First-principles data

| formula | space group | method | result |
|---|---|---|---|
| Cu2Nb4O11 | C2/m, monoclinic | DFT-PBEsol | unit cell volume (Z = 2) 465.2 Å³ |
| Ta4AgSe2 | I4/mmm | r²SCAN+rVV10 | volume of the unit cell 253.4 Å³; number of formula units Z 2; volume per atom 18.10 Å³ |
| MgCd3Sc6Ag2 | I4mm | DFT-r2SCAN | cell volume V 512.5 Å³; number of formula units Z 2; volume per atom 21.35 Å³ |
| CeErS3 | P2_1/m, monoclinic | DFT-r2SCAN | cell volume (40 atoms) 922.8 Å³ |
| SnHgSe2 | Cm | PBE+D3(BJ) | unit-cell volume 210.4 Å³; number of atoms in the cell 8 |
| Si3C | P-4m2, tetragonal | Tersoff (force field) | conventional cell volume 56.83 Å³; number of atoms in the cell 4 |
| TlAlS2 | I-4m2, tetragonal | revTPSS | unit cell volume (8 atoms) 182.9 Å³ |
| zircon-type YAsO4 | I4_1/amd, tetragonal | DFT-PBE | volume of the unit cell (24 atoms) 324.3 Å³ |
| TcH2 | P6_3mc, hexagonal | DFT-r2SCAN | volume of the conventional unit cell 40.08 Å³; number of atoms in the cell 6 |
| Lu2W3O12 | R-3c, rhombohedral | DFT-r2SCAN | conventional cell volume (hexagonal axes) 2146 Å³; number of formula units Z 6 |
| TiAl3 | Fmmm, orthorhombic | DFT-PBEsol | volume of the unit cell (16 atoms) 249.2 Å³ |
| ordered WS1.25Se0.75 | P3m1, trigonal | rVV10 | cell volume 235.1 Å³; number of atoms in the cell 12; volume per atom 19.59 Å³ |